{"formula": "Cs2MgSiO4", "sg": "F-43m", "case": "temperature: 300", "xc": "PET-OMAD, anharmonic (SCPH) (on a structure that the potential relaxed and DFT didn't)", "lowest static frequency in the superlattice at 300 K by SCPH in a learned potential [cm⁻¹]": -14, "static frequency of the softest mode that doubles the cell at 300 K by SCPH in a learned potential [cm⁻¹]": -8, "anharmonicity σ at 300 K by SCPH in a learned potential": 0.29, "vibrational free energy at 300 K by SCPH in a learned potential [meV per atom]": 9.6, "temperature from which it is stable by SCPH in a learned potential [K]": 340}
{"formula": "cubic HgS₄Sc₂", "sg": "Fd3̄m, #227", "case": "temperature: 300", "xc": "PET-OMat, anharmonic (SCPH), on a structure that the potential relaxed and DFT didn't", "lowest static frequency in the superlattice at 300 K by SCPH in a learned potential [cm⁻¹]": 36, "static frequency of the softest mode that doubles the cell at 300 K by SCPH in a learned potential [cm⁻¹]": 36, "static frequency of the lowest optical mode at Γ, if it's polar, at 300 K by SCPH in a learned potential [cm⁻¹]": 51, "vibrational free energy at 300 K by SCPH in a learned potential [meV per atom]": -14.8, "temperature from which it is stable by SCPH in a learned potential [K]": 0.0}